Cs2NaInH6 [Fm-3m, #225], under 1.5 GPa pressure | DFT (r2SCAN) | unit cell dimension a: 8.690 Å | theoretical density: 4.146 g/cm^3 | avg. NN distance rNN: 2.227 Å | min. In–1NN distance: 1.960 Å | longest In–X distance (X = first-shell neighbor): 1.960 Å | volumetric strain: -5.458 %
Fe4PtPdNi2 [Cmmm, #65] | DFT (PBEsol) | unit cell dimension a: 5.196 Å | lattice constant b: 10.30 Å | lattice constant c: 3.611 Å | theoretical density: 11.04 g/cm^3 | avg. NN distance rNN: 2.478 Å | min. Pt–1NN distance: 2.576 Å
rock-salt TiC [Fm-3m, #225], Re on the Ti site (Re(Ti)), 6.25% Re-doped | DFT (r2SCAN) | unit cell dimension a: 4.321 Å | average bond length at the dopant site (6 nearest neighbors): 2.144 Å | lattice volume change on a per-atom basis: -0.492 %
IrAl2 [Fm-3m, #225], ε_[111] = +2%, uniaxial | DFT (r2SCAN) | unit cell dimension a: 5.863 Å | theoretical density: 8.117 g/cm^3 | avg. NN distance rNN: 2.532 Å | min. Al–1NN distance: 2.532 Å | longest Al–X distance (X = first-shell neighbor): 2.559 Å | ⟨ε⊥⟩: -0.692 %